Simulation summary

r2SCAN gives Nb6O13 (space group C2/m, monoclinic) a ρλ product along the least favorable axis of 246 ×10⁻¹⁶ Ω m². HSE06 gives interstitial S in Y2ZnS4 (space group Pnma) (remark: further charges may be stable) a (4+/2+) CTL above the VBM of 0.26 eV, a (4+/2+) CTL below the CBM of 3.12 eV, a (2+/0) CTL above the VBM of 0.51 eV, a (2+/0) CTL below the CBM of 2.87 eV, a (0/2-) CTL above the VBM of 2.28 eV and a (0/2-) CTL below the CBM of 1.11 eV. r2SCAN predicts that the (0001) face of Y10Sn3Sb3 (space group P-62m, hexagonal) (top layer half a plane of Y, then Y3Sb3 and, on the other side, top layer half a plane of Y, then Y3Sn3) has a mean surface energy γ of 1.06 J/m2 and an average isotropic surface stress (positive = tensile) of 0.6 N/m. PBEsol gives SrLi (space group P4/mmm, tetragonal) a S-wave velocity of the polycrystalline material of 1.883 km/s and an elastic-constant Debye temperature T_D of 187.3 K. r2SCAN predicts that V2Pd8Au (space group C2/m, monoclinic) has an elastic tensor component C11 of 271 GPa, an elastic tensor component C12 of 154 GPa, an elastic tensor component C13 of 114 GPa, an elastic tensor component C22 of 221 GPa, an elastic tensor component C23 of 150 GPa and an elastic tensor component C33 of 261 GPa. r2SCAN predicts that Ta2V3Sn (space group P63/mmc) has a spectral width of the hyperbolic regime of 0.00 eV and a mean imaginary part of the interband dielectric function from 800 to 2500 nm of 43. HSE06 predicts that Y3LuSc2O9 (space group P3m1, trigonal) has a density ρ of 5.961 g/cm^3, a mean NN distance of 2.205 Å, a unit-cell edge length a of 3.555 Å, a c-axis length of 17.19 Å and an average Y-site bond length (7 nearest neighbors) of 2.343 Å. r2SCAN predicts that Sn2Ge2Te5Se3 (space group P1) (remark: doubtful: it relaxed to a cell whose proportions differ from the given one's by over 8%) has a harmonic mean of the directional hole effective masses of 0.306 m₀, a Hill-averaged shear modulus G_H of 8.63 GPa, an aggregate Young's modulus Y (VRH) of 22.57 GPa, a maximum phonon frequency at Γ (simulation cell) of 278.8 1/cm, an energy of mixing ΔE_mix (reference states: SnGeSe4 and SnGeTe4, both in space group P-42c) of 6.217 meV/atom and a Poisson's ratio from the Hill-averaged bulk and shear moduli of 0.307. r2SCAN+U gives KTl2CrF6 (space group Fm-3m) an electron effective mass of 0.54 m₀. r2SCAN shifted to the HSE06 gap gives AgCuAs2O6 (space group C2/c, monoclinic) a calculated absorption edge offset above E_g of 0.01 eV, a photon energy at which the direct absorption coefficient reaches 10 μm⁻¹ of 2.81 eV, an α_direct at λ = 589 nm of 7.9 per μm and an ideal solar cell efficiency for a 0.5 μm thick absorber with direct absorption only of 31.9 %. HSE06 + SOC predicts that electrons as charge carriers in tetragonal AgO has a S (900 K, doping 1e+18 cm⁻³) of -228 uV/K, a S (900 K, doping 1e+19 cm⁻³) of -487 uV/K, a S (900 K, doping 1e+20 cm⁻³) of -329 uV/K and a S (900 K, doping 1e+21 cm⁻³) of -138 uV/K. r2SCAN + SOC gives Cu3PSe4 (space group Pmn21, orthorhombic) (remark: The undoped crystal's own electrons and holes change the coefficient by 10 μV/K or more up to 10¹⁹ per cm³ at 600 K and up to 10²⁰ at 900 K, and the second set's often at heavier doping and lower temperature too. Those values, of which some even have their sign reversed, hang on the gap, and on giving electrons and holes the same relaxation time. r2SCAN usually makes a gap too narrow. HSE06 gives these bands a gap of 1.02 eV) a S (undoped, 300 K) of -370 uV/K, a S (undoped, 600 K) of -183 uV/K and a S (undoped, 900 K) of -107 uV/K. r2SCAN+rVV10 gives Cs2NaGaP2 (space group Ibam) an energy above hull (E_hull) of 0.0 meV/atom, a cohesion energy of 2.76 eV atom⁻¹ and a density ρ of 4.07 g/cm^3. In experiments on Cs2NaGaP2 (phase not stated), the density is 4.01 g/cm³ (orthorhombic, X-ray density). r2SCAN+U gives Fe2(O2)F5 (space group Imma, orthorhombic) a net spin moment of 0.1 μB/atom. r2SCAN predicts that Y2O2S (space group Immm, orthorhombic) has a density ρ of 4.15 g/cm^3, a ΔE vs. competing phases of 79 meV/atom and a cohesion energy of 6.81 eV atom⁻¹. In the lab, Y2O2S (trigonal, P-3m1) shows a density of 4.86 g/cm³ (293 K). r2SCAN+rVV10 with HSE06 band edges gives the CaF2(111)/BaO2(110) heterointerface, lattice match 3 an E_v(film) - E_v(substrate) of -3.97 eV and an E_c(film) - E_c(substrate) of 1.66 eV.